DFT results

We ran r²SCAN+rVV10 on SrEuI4 [P2/m] and found that its volume is 44.6 Å³ per atom. When a neutral Co vacancy in Co2MnSi [P4/mmm] (Co-rich) is calculated with r2SCAN meta-GGA, the defect formation energy is 1.82 eV. When F on O's site in TiGeO4 [P21/c] (site 4e at 0.16 0.19 0.36, in the growth that favours it most) is calculated with r²SCAN with HSE06 band edges (remark: further charges may be stable), the formation energy with Fermi level in mid gap is -0.75 eV. When NH4AgMoS4 [I-4] is calculated with r²SCAN+SOC, the valence spin splitting is 9 meV and the conduction spin splitting is 0.00 meV. We ran r2SCAN meta-GGA on Ba4Ge2O [P21/m] and found that its mean Bader basin volume (Ba) is 33.1 Å³, its mean Bader basin volume (Ge) is 46.8 Å³ and its mean Bader basin volume (O) is 17.9 Å³. We ran r2SCAN meta-GGA on Ta5Ga2Sn [I4/mcm] and found that its shear modulus is 99.9 GPa, its Young's modulus is 256 GPa, its Poisson ratio is 0.28, its density is 13.9 g/cm³, its hydrostatic bulk modulus is 195 GPa and its universal anisotropy index is 0.12. When Sr2ZnIn [P4/mmm] is calculated with r2SCAN meta-GGA, the volume is 31.4 Å³ per atom. We ran r²SCAN+rVV10 on AgInSnTe4 [I-4] and found that its rms displacement along one axis at 298 K (Ag) is 0.163 Å, its rms displacement along one axis at 298 K (In) is 0.136 Å, its rms displacement along one axis at 298 K (Sn) is 0.123 Å and its rms displacement along one axis at 298 K (Te) is 0.130 Å.